First-principles data

Q: What does LDA give for PdPt₂Ni [No. 47] (remark: doubtful)?
A: The unit cell volume (4 atoms) is 54.17 Å³.

Q: What does r2SCAN give for Lu₂CrO₆ [No. 134]?
A: The unit cell volume is 230.6 Å³, the number of formula units Z is 2 and the volume per atom is 12.81 Å³.

Task: estimate the r2SCAN result for cubic perovskite AgNiF₃.
Answer: unit cell volume 61.05 Å³ and number of formula units Z 1

Q: What does r2SCAN give for NaZnSiO₃(OH) [No. 19]?
A: The unit cell volume (Z = 4) is 368.0 Å³ and the volume per atom is 11.50 Å³.

Task: estimate the optB86b-vdW result for Co2PdPt [P4/mmm].
Answer: unit cell volume (4 atoms) 52.26 Å³ and volume per atom 13.06 Å³

Task: estimate the r2SCAN result for ordered Ta₀.₂₅Nb₀.₇₅As₀.₅P₀.₅ [No. 8].
Answer: unit cell volume (16 atoms) 267.4 Å³

Q: What does PBEsol give for Pr₂ZnTiO₆ [No. 225]?
A: The unit cell volume is 465.9 Å³, the number of formula units Z is 4 and the volume per atom is 11.65 Å³.

Q: What does PBE+U give for rock-salt vanadium nitride [No. 225]?
A: The unit cell volume (8 atoms) is 75.68 Å³.

Task: estimate the PET-OMat-S (machine-learned potential) result for Cd₄Zn₆TeS₃Se₆ [No. 6].
Answer: unit cell volume 510.4 Å³, number of formula units Z 1 and volume per atom 25.52 Å³

Task: estimate the r²SCAN+rVV10 result for C8H8Cu2N8 [P21/c].
Answer: unit cell volume 559.0 Å³, number of atoms in the cell 52 and volume per atom 10.75 Å³

Q: What does PBEsol give for rhombohedral bismuth ferrite?
A: The unit cell volume (hexagonal axes, Z = 6) is 363.5 Å³.

Q: What does EAM (force field) give for Pt₂Cu₃Al₅ [No. 123] (remark: doubtful: it relaxed to a cell whose proportions differ from the given one's by over 8%)?
A: The unit cell volume (10 atoms) is 147.3 Å³.

Task: estimate the vdW-DF result for Ca₂La₂O₂S₃ [No. 12].
Answer: unit cell volume 441.7 Å³, number of atoms in the cell 18 and volume per atom 24.54 Å³

Task: estimate the SevenNet-l3i5 (machine-learned potential) result for Pd₅Au₄Ag₂ [No. 2].
Answer: unit cell volume (11 atoms) 184.8 Å³

Q: What does r2SCAN give for K₂AgMgF₆ [No. 123]?
A: The unit cell volume is 145.8 Å³ and the number of formula units Z is 1.

Task: estimate the PET-MAD-S 1.6+D3(BJ) (machine-learned potential) result for metacinnabar (mercury sulfide).
Answer: unit cell volume (Z = 4) 205.7 Å³